First-principles data

At the r²SCAN+rVV10 level, Pd2InTe3 (P-3m1, trigonal) shows a resistivity × MFP, worst axis of 28.1 ×10⁻¹⁶ Ω m². According to r2SCAN, Ta4Mn2Si5 (Ibam, orthorhombic) has a resistivity × MFP, worst axis of 75.3 ×10⁻¹⁶ Ω m². According to r2SCAN, Ba2MgZn4Sn3 (P-4m2, tetragonal) has a resistivity × MFP, worst axis of 68.6 ×10⁻¹⁶ Ω m². At the r2SCAN level, InHfS2 (R3m) shows a resistivity × MFP, worst axis of 125 ×10⁻¹⁶ Ω m². According to r2SCAN, Ca2Rh3Al9 (C2/c, monoclinic) has a resistivity × MFP, worst axis of 46.7 ×10⁻¹⁶ Ω m². At the r2SCAN level, Ca2AuAs2 (C2/m, monoclinic) shows a resistivity × MFP, worst axis of 882 ×10⁻¹⁶ Ω m². At the r2SCAN level, Cu6Au2Al (C2/m, monoclinic) shows a resistivity × MFP, worst axis of 11.7 ×10⁻¹⁶ Ω m². According to r2SCAN, Ca3Pt2Si4 (C2/m, monoclinic) has a resistivity × MFP, worst axis of 116 ×10⁻¹⁶ Ω m². At the r2SCAN level, Zr4CuSnC2 (P-6m2, hexagonal) shows a resistivity × MFP, worst axis of 24.7 ×10⁻¹⁶ Ω m². According to r2SCAN, LaY2P3 (Immm) has a resistivity × MFP, worst axis of 197 ×10⁻¹⁶ Ω m². At the r2SCAN level, LaHfNi2Si2 (P-3m1, trigonal) shows a resistivity × MFP, worst axis of 18.0 ×10⁻¹⁶ Ω m². According to r2SCAN, Sc2ZrGa4 (Immm, orthorhombic) has a resistivity × MFP, worst axis of 47.9 ×10⁻¹⁶ Ω m². According to r²SCAN+rVV10, Ca6As2PS (P21/c) has a resistivity × MFP, worst axis of 366 ×10⁻¹⁶ Ω m² and a spin polarization of the current of 98 %. At the r2SCAN level, NbNi6Ga (P-6m2) shows a resistivity × MFP, worst axis of 42.0 ×10⁻¹⁶ Ω m². At the r2SCAN level, Sc5IrAu2 (Pbam, orthorhombic) shows a resistivity × MFP, worst axis of 48.0 ×10⁻¹⁶ Ω m². At the r2SCAN level, SrLaCuGe3 (Fmmm, orthorhombic) shows a resistivity × MFP, worst axis of 55.4 ×10⁻¹⁶ Ω m². According to r2SCAN, MnRhPtIn (I-4m2, tetragonal) has a resistivity × MFP, worst axis of 40.2 ×10⁻¹⁶ Ω m². According to r2SCAN, ScZnAl (P63/mmc, hexagonal) has a resistivity × MFP, worst axis of 12.3 ×10⁻¹⁶ Ω m² and a spin polarization of the current of -12 %. According to r2SCAN, GdMgAg (P-62m, hexagonal) has a resistivity × MFP, worst axis of 40.4 ×10⁻¹⁶ Ω m². According to r²SCAN+rVV10, Bi3Te4 (R-3m, rhombohedral) has a resistivity × MFP, worst axis of 39.9 ×10⁻¹⁶ Ω m². At the r2SCAN level, TiV4Ru5 (P4/mmm, tetragonal) shows a resistivity × MFP, worst axis of 14.1 ×10⁻¹⁶ Ω m² and a spin polarization of the current of 9 %. At the r2SCAN level, Y2Ni4Ge3Sb (P-4m2) shows a resistivity × MFP, worst axis of 17.0 ×10⁻¹⁶ Ω m². According to r2SCAN, MnTi4S8 (C2/m) has a resistivity × MFP, worst axis of 100 ×10⁻¹⁶ Ω m² and a spin polarization of the current of -50 %. At the r2SCAN level, U2OsAl3 (P63/mmc, hexagonal) shows a resistivity × MFP, worst axis of 28.9 ×10⁻¹⁶ Ω m² and a spin polarization of the current of -39 %. At the r2SCAN level, CeNi4Al (Cmmm, orthorhombic) shows a resistivity × MFP, worst axis of 15.7 ×10⁻¹⁶ Ω m² and a spin polarization of the current of -15 %. At the r2SCAN level, Sc3Rh4Sn (R-3m) shows a resistivity × MFP, worst axis of 14.2 ×10⁻¹⁶ Ω m². At the r2SCAN level, Ti4C3P (P63/mmc, hexagonal) shows a resistivity × MFP, worst axis of 41.5 ×10⁻¹⁶ Ω m². At the r2SCAN level, Pd3Te4 (C2/m, monoclinic) shows a resistivity × MFP, worst axis of 22.3 ×10⁻¹⁶ Ω m². According to r2SCAN, C14 LuRu2 has a resistivity × MFP, worst axis of 14.6 ×10⁻¹⁶ Ω m² and a spin polarization of the current of 0.0 %. According to r2SCAN, Cr2Ru3Ir3 (Pm, monoclinic) has a resistivity × MFP, worst axis of 8.92 ×10⁻¹⁶ Ω m² and a spin polarization of the current of 21 %. According to r2SCAN, Cu4Au5Ga2 (C2/m) has a resistivity × MFP, worst axis of 12.5 ×10⁻¹⁶ Ω m². At the r²SCAN+rVV10 level, LaPdBi (P63/mmc, hexagonal) shows a resistivity × MFP, worst axis of 368 ×10⁻¹⁶ Ω m².